{"compound": "orthorhombic BaP10", "space_group": "Cmc21", "method": "r2SCAN", "vibrational free energy F_vib at T = 50 K [meV atom⁻¹]": 50, "vibrational free energy F_vib at T = 100 K [meV atom⁻¹]": 47, "vibrational free energy F_vib at T = 200 K [meV atom⁻¹]": 33, "vibrational free energy F_vib at T = 298 K [meV atom⁻¹]": 10, "vibrational free energy F_vib at T = 600 K [meV atom⁻¹]": -98, "vibrational free energy F_vib at T = 1000 K [meV atom⁻¹]": -299}
{"compound": "FeSi-type RuSi", "space_group": "P213", "system": "-3% biaxial strain in the (111) plane, other dimensions held", "method": "PET-MAD-S 1.6 (machine-learned potential)", "strain energy Es [meV atom⁻¹]": 30.83, "average in-plane stress (tensile positive) [GPa]": -13.44}
{"compound": "amorphous germanium-tellurium-selenium (50 at.% Ge, 21 at.% Te and 29 at.% Se)", "method": "r²SCAN+rVV10", "remark": "a learned potential made the glass; this method failed its lab check; its conductivities tend to be low", "AF thermal conductivity at 100 K [W/(m K)]": 0.168, "AF thermal conductivity at 150 K [W/(m K)]": 0.178, "AF thermal conductivity at 200 K [W/(m K)]": 0.182, "AF thermal conductivity at 250 K [W/(m K)]": 0.184, "AF thermal conductivity at 400 K [W/(m K)]": 0.187, "AF thermal conductivity at 500 K [W/(m K)]": 0.187}
{"compound": "trigonal AlSiCN", "space_group": "P3m1", "system": "NM calculation", "method": "r2SCAN", "volume per atom [A^3/atom]": 11}
{"compound": "Pd3Ti/a-ZrO2", "method": "r²SCAN with HSE06 band edges", "remark": "a learned potential made the glass; doubtful", "p-SBH [eV]": 3.676}
{"compound": "chalcopyrite CuAlS2", "space_group": "I-42d", "system": "temperature: 600, carriers: electrons, doping: 19", "method": "r2SCAN", "AMSET-calculated n-type mobility at 600 K along the axis with the second-highest mobility [cm2/V·s]": 64, "fraction of electron scattering due to polar phonons in the pure crystal at 600 K [%]": 95, "electron POP scattering rate at 600 K (undoped crystal) [per ps]": 65.2, "μn from AMSET at 600 K and 10¹⁹ electrons/cm³ [cm2/V·s]": 37, "n-type electrical conductivity from AMSET at a carrier density of 10¹⁹ cm⁻³ and T = 600 K [S/cm]": 59, "n-type PF_max at 600 K (AMSET, best axis) [μW/(cm K²)]": 25.1}
{"compound": "tetragonal NiPd11Tl4H3", "space_group": "P4/mmm", "method": "r2SCAN", "volume per atom [A^3/atom]": 14}
{"compound": "PdGeTe3", "space_group": "C2/m", "method": "r²SCAN+rVV10", "avg. Bader vol. (Pd) [Å3]": 22.9, "avg. Bader vol. (Ge) [Å3]": 20.2, "avg. Bader vol. (Te) [Å3]": 36.0}
{"compound": "cubic MgZrRhAl", "space_group": "F-43m", "system": "at T = 600 K", "method": "r2SCAN", "median free path of the heat carriers [nm]": 15, "median heat-carrier speed [km s⁻¹]": 2.9, "median τph (heat carriers) [ps]": 4.6}
{"compound": "crystalline HfTiC2/a-Al2O3", "method": "r²SCAN with HSE06 band edges", "remark": "a learned potential made the glass; doubtful", "p-SBH [eV]": 3.717}
{"compound": "amorphous Zn51Si20Sn17Ga12 oxide", "method": "r²SCAN+rVV10", "remark": "a learned potential made the glass", "gravimetric density [g/cm^3]": 4.981, "Young's modulus E [GPa]": 95.8, "cation coordination number (mean)": 4.54, "mean bond length ⟨d⟩ [Å]": 1.930, "energy of formation ΔEf [eV per atom]": -2.00}
{"compound": "cubic ScMgPdAu", "space_group": "F-43m", "method": "r2SCAN", "free-carrier plasma energy without interband screening [eV]": 6.59, "energy of the lowest-lying plasmon [eV]": 11.32, "plasmonic quality factor −ε1/ε2 at 633 nm": 1.2, "αs (opaque sample) [%]": 28, "T_vis of a 10 nm film [%]": 54, "absorptive part ε2 of the interband dielectric function averaged from 800 to 2500 nm": 26}
{"compound": "monoclinic AgMnF4", "space_group": "P21/c", "method": "r²SCAN+U", "μ0M [T]": 0.60}
{"compound": "GaAl3B2P6", "space_group": "P3m1", "method": "PBEsol", "bulk modulus K [GPa]": 100}
{"compound": "tetragonal Ag2CdSnSe4", "space_group": "I-42m", "method": "r²SCAN+SOC", "remark": "The undoped crystal's own electrons and holes change the coefficient by 10 μV/K or more up to 10¹⁸ per cm³ at 300 K, up to 10¹⁹ at 600 K and up to 10²⁰ at 900 K, and the second set's often at heavier doping and lower temperature too. Those values, of which some even have their sign reversed, hang on the gap, and on giving electrons and holes the same relaxation time. r2SCAN usually makes a gap too narrow. HSE06 gives these bands a gap of 0.65 eV", "intrinsic Seebeck coefficient along the a axis at 300 K [μV K⁻¹]": -195, "intrinsic Seebeck coefficient along the a axis at 600 K [μV K⁻¹]": -106, "intrinsic Seebeck coefficient along the a axis at 900 K [μV K⁻¹]": -76, "undoped thermopower at 300 K with ∇T along c [μV K⁻¹]": -193, "undoped thermopower at 600 K with ∇T along c [μV K⁻¹]": -113, "undoped thermopower at 900 K with ∇T along c [μV K⁻¹]": -92}
{"compound": "chalcopyrite BeSiN2", "space_group": "I-42d", "system": "Li dopant on a Be site (LiBe)", "method": "HSE06", "remark": "further charges may be stable", "transition level ε(−1/0) measured from the VBM [eV]": 0.93, "transition level ε(−1/0) measured down from the CBM [eV]": 3.93}
{"compound": "UOI", "space_group": "C2/m", "method": "r²SCAN+rVV10", "E above hull [meV atom⁻¹]": 77, "cohesion energy [eV per atom]": 5.85, "volumetric mass density [g/cm^3]": 7.58, "SOC-corrected formation energy [eV per atom]": -2.375}
{"compound": "Sr2CrF8", "space_group": "C2/m", "method": "r²SCAN+U", "Vzz(Sr) [×10²¹ V/m²]": 6.94, "asymmetry parameter of the electric field gradient at Sr": 0.23, "absolute value of the nuclear quadrupole coupling constant of strontium [MHz]": 51.2, "highest zero-field quadrupole resonance frequency of the Sr nuclei [MHz]": 8.50, "Vzz(Cr) [×10²¹ V/m²]": -8.16, "asymmetry parameter of the electric field gradient at Cr": 0.82}
{"compound": "orthorhombic BiSc6S4", "space_group": "Cmcm", "method": "r²SCAN+rVV10", "elastic shear modulus [GPa]": 44, "elastic modulus [GPa]": 115}
{"compound": "rhombohedral Y4Rh3PtBiTe3(01-12) surface", "space_group": "R3m", "method": "r²SCAN+rVV10", "remark": "may be polar", "surface energy σ [J/m^2]": 1.2}
{"compound": "monoclinic La3Pt2Sn4", "space_group": "C2/m", "method": "r2SCAN", "absorption cross section per unit volume of a small sphere in water from 400 to 700 nm [μm²/μm³]": 15, "absorption cross section per unit volume of a small sphere in water from 700 to 1350 nm [μm²/μm³]": 6.7}
{"compound": "rhombohedral WVTe4", "space_group": "R3m", "system": "at the lattice parameters of WMoTe4", "method": "LDA", "magnetic moment [μB per atom]": 0.1}
{"compound": "triclinic C20H13BrO2S", "space_group": "P-1", "method": "r²SCAN+rVV10 shifted to the HSE06 gap", "589 nm refractive index along an indicatrix axis inclined at 36° to a": 1.73, "index of refraction at 23° to the b-axis for a wavelength of 589 nm": 1.92, "589 nm refractive index for polarization 40° off the c-axis": 2.34}
{"compound": "rhombohedral Ca4IrO6", "space_group": "R-3c", "method": "r2SCAN", "∂Pa/∂T at constant strain at 300 K [MPa/K]": 4.1, "thermal pressure slope ∂Pth/∂T along b at 300 K [MPa/K]": 4.1, "c-axis thermal pressure coefficient at 300 K [MPa/K]": 5.6}